[DFT (r2SCAN)] hexagonal SrMg3Pd2 in P6/mmm, #191: net moment per formula unit = 0.00 μB
[hybrid DFT (HSE06)] Co2Fe in I4/mcm (remark: another spin order may be lower): net moment per formula unit = 6.57 μB
[hybrid DFT (HSE06)] trigonal MgBeMn2Al4Mo3O16 in P3m1, #156: net moment per formula unit = 0.00 μB
[DFT (r2SCAN)] Sr8MgAl3Nb4O24 in Pm-3m: net moment per formula unit = 0.00 μB
[PBE+U] Sn2MnO4 in Fd-3m (remark: another spin order may be lower): net moment per formula unit = 4.70 μB
[r2SCAN+U] cubic VBr2 (vanadium dibromide) in Fd-3m, #227: net moment per formula unit = 0.00 μB
[r2SCAN+U+rVV10] monoclinic NiFe2Br8 in C2/m, #12: net moment per formula unit = 0.00 μB
[DFT (r2SCAN)] cubic TaMn4Ru in F-43m, #216: net moment per formula unit = 1.08 μB
[r2SCAN+rVV10] MnMoSe4 in P-6m2: net moment per formula unit = 0.00 μB
[DFT-LDA] Hf2MnFeIr2Al2 in P-4m2: net moment per formula unit = 0.81 μB
[DFT (r2SCAN)] tetragonal CuMn2O4 (copper manganite) in I41/amd, #141: net moment per formula unit = 0.00 μB
[r2SCANh] rutile cobaltous fluoride (remark: in its own antiferromagnetic order): net moment per formula unit = 0.00 μB
[DFT (PBE)] Na2NiCoAs2 in P-4m2 (remark: another spin order may be lower): net moment per formula unit = 1.70 μB
[SCAN+rVV10] tetragonal Co2Ag3Al3 in P4/mmm, #123 (remark: another spin order may be lower): net moment per formula unit = 2.24 μB
[DFT (r2SCAN)] Mn2Si in P63/mmc: net moment per formula unit = 6.04 μB
[DFT (r2SCAN)] Cs2KMoBr3F3 in Fmm2 (remark: another spin order may be lower): net moment per formula unit = 3.0 μB